The V 2p core level of V3Se4 (No. 12) (reference: vanadium, in space group 229) was studied in r²SCAN, where its binding energy from the Fermi level equals 512.63 eV, its binding energy shift equals 0.53 eV, its initial state part of the shift equals 0.19 eV and its screening part of the shift equals 0.35 eV.

The Al 2p core level of FeAl6 (Cmcm) (reference: aluminium, in space group 225) was studied in r²SCAN, where its binding energy from the Fermi level equals 72.66 eV, its binding energy shift equals -0.04 eV, its initial state part of the shift equals -0.22 eV and its screening part of the shift equals 0.18 eV.

Within r²SCAN, the N 1s core level of Cr3IrN (No. 221) (reference: TiN, in space group 225) is found to have a binding energy from the Fermi level of 397.18 eV, a binding energy shift of 0.01 eV, an initial state part of the shift of -0.07 eV and a screening part of the shift of 0.08 eV.

Within HSE06, the Ni 2p3/2 core level of BaNi2P4 (No. 139) is found to have a binding energy from the Fermi level of 850.66 eV.

Within r²SCAN, the Si 2p core level of alpha-titanium carbosilicide (reference: silicon, in space group 227) is found to have a binding energy from the Fermi level of 98.74 eV, a binding energy shift of -0.05 eV, an initial state part of the shift of 0.45 eV and a screening part of the shift of -0.50 eV.

The N 1s core level of delta-molybdenum mononitride (No. 186) (reference: TiN, in space group 225) was studied in r²SCAN, where its binding energy from the Fermi level equals 397.52 eV, its binding energy shift equals 0.35 eV, its initial state part of the shift equals 0.49 eV and its screening part of the shift equals -0.14 eV.

Within HSE06, the Mo 3d5/2 core level of A15 trimolybdenum silicide (No. 223) is found to have a binding energy from the Fermi level of 226.77 eV.

Within r²SCAN, the Sn 3d core level of Ti2Sn3 (Cmce) (reference: white tin, in space group 141) is found to have a binding energy from the Fermi level of 484.82 eV, a binding energy shift of -0.08 eV, an initial state part of the shift of -0.21 eV and a screening part of the shift of 0.13 eV.

Within HSE06, the Bi 4f7/2 core level of Y2BiO2 (No. 139) is found to have a binding energy from the Fermi level of 154.79 eV.

Within r²SCAN, the Ca 2p core level of CaAu4Sb2 (No. 62) (reference: calcium, in space group 225) is found to have a binding energy from the Fermi level of 345.94 eV, a binding energy shift of -0.26 eV, an initial state part of the shift of -0.75 eV and a screening part of the shift of 0.49 eV.

The Pd 3d core level of tetrapalladium sulfide (Pd4S) (No. 114) (reference: palladium, in space group 225) was studied in r²SCAN, where its binding energy from the Fermi level equals 335.58 eV, its binding energy shift equals 0.50 eV, its initial state part of the shift equals 0.01 eV and its screening part of the shift equals 0.49 eV.

The Pt 4f core level of VPt8 (I4/mmm) (reference: platinum, in space group 225) was studied in r²SCAN, where its binding energy from the Fermi level equals 71.43 eV, its binding energy shift equals 0.36 eV, its initial state part of the shift equals 0.18 eV and its screening part of the shift equals 0.17 eV.